Computed values

Sm2Ge2O7 (C2/m), wavelength: 193, thickness: 2000, diameter: 50, bias: 4.5, gap: HSE06, bands: semilocal, shift: -1.5
functional: AMSET (on r²SCAN's bands)
remark: with an input set by hand
photodiode electron mobility μ_n: 24.8 cm² V⁻¹ s⁻¹
photodiode hole mobility μ_h: 1.2 cm² V⁻¹ s⁻¹

orthorhombic ordered Hf0.5Zr0.5Ni (Amm2, #38)
functional: r2SCAN
electric field gradient (EFG) V_zz at hafnium nuclei: -3.82 ×10²¹ V/m²
asymmetry parameter of the electric field gradient at Hf: 0.56
magnitude of e²qQ/h at the Hf site: 312 MHz
max. NQR freq. (Hf): 64.6 MHz
electric field gradient (EFG) V_zz at zirconium nuclei: 2.75 ×10²¹ V/m²
asymmetry parameter of the electric field gradient at Zr: 0.90

Ba3In2P4 (C2/c), K on Ba's site, site 8f at 0.12 0.37 0.54
functional: HSE06
acceptor level (-1/0) above E_v: 0.02 eV
acceptor level (-1/0) below E_c: 1.80 eV

BaAu4Sn (Cmcm)
functional: r2SCAN
interband part of Im ε(ω) at a photon energy of 0.5 eV: 50
interband part of Im ε(ω) at a photon energy of 0.75 eV: 31
interband part of Im ε(ω) at a photon energy of 1 eV: 36
interband part of Im ε(ω) at a photon energy of 1.25 eV: 33
interband part of Im ε(ω) at a photon energy of 1.5 eV: 24
interband part of Im ε(ω) at a photon energy of 2 eV: 16

triclinic Ni3Se4 (P-1, #2)
functional: r2SCAN
bulk resistivity times mean free path along the axis where the product is largest: 75.7 ×10⁻¹⁶ Ω m²

orthorhombic ordered Ge0.5Sn2.5C (Pmm2, #25)
functional: HSE06
calculated band-gap energy: 0.00 eV

triclinic Hg2SSe2Te2Zn3 (P1, #1), P1-ordered, unlike-pair fraction 54%
functional: PBEsol
theoretical density: 6.595 g/cm3
mean distance to the closest neighbouring atom: 2.471 angstrom
cell parameter a: 7.285 angstrom
b lattice parameter: 8.391 angstrom
c: 9.391 angstrom

rhombohedral CaLaO2 (R-3m, #166)
functional: r2SCAN
theoretical density: 5.68 g/cm3
energy relative to competing phases: 87 meV/atom
E_coh: 5.98 eV/atom
total density of states (TDOS) at E_F: 0.34 per eV per atom

Fe5Ni7 (C2/m), (31-2) surface, ending in Fe5Ni7 over Fe5Ni7
functional: r2SCAN
on-site magnetic moment μ of the outermost Fe atoms: 3.11 Bohr magnetons
on-site magnetic moment μ of the outermost Ni atoms: 0.82 Bohr magnetons

Pd4CuAg4 (I4/mmm)
functional: r2SCAN
remark: metallic, and in good metals electrons carry most of the heat
Pugh's ratio B/G: 3.15
longitudinal wave velocity: 4.30 km/s
transverse sound velocity: 2.03 km/s
average acoustic velocity: 2.28 km/s
Debye characteristic temperature: 273 K
lower limit of lattice thermal conductivity: 0.75 W m-1 K-1

rhombohedral Mn3Se6V (R-3, #148), under biaxial strain of -0.8% in the (0001) plane
functional: PBEsol+DMFT
largest paramagnetic-state d-shell local moment at long times: 4.028 Bohr magnetons
maximum instantaneous local moment of a d shell: 4.137 Bohr magnetons

P4/nmm LaOCl(001) on P-4m2 AlGaAs2(001) [zincblende (100)]
functional: r²SCAN+rVV10 with HSE06 band edges
valence-band offset (LaOCl minus AlGaAs2): -3.04 eV
conduction-band offset (LaOCl minus AlGaAs2): 0.81 eV

orthorhombic FO7U3 (Amm2, #38)
functional: r²SCAN+U
CBM effective mass: 6.90 m0

tetragonal BaO3Pd2 (I41/amd, #141)
functional: r2SCAN
vibrational Helmholtz free energy at 50 K: 55 meV/atom
vibrational Helmholtz free energy at 100 K: 51 meV/atom
vibrational Helmholtz free energy at 200 K: 37 meV/atom
vibrational Helmholtz free energy at 298 K: 14 meV/atom
vibrational Helmholtz free energy at 600 K: -94 meV/atom
vibrational Helmholtz free energy at 1000 K: -294 meV/atom

Ba4(HF2)(PF6)3F4 (P-1)
functional: r2SCAN
average Bader charge of Ba: 1.76 e
average Bader charge of P: 4.00 e
average Bader charge of H: 0.74 e
average Bader charge of F: -0.82 e

monoclinic Mo2Ni3O11Te (C2/m, #12)
functional: r²SCAN+U
remark: without LO-TO splitting
top zone-centre optical mode: 960 1/cm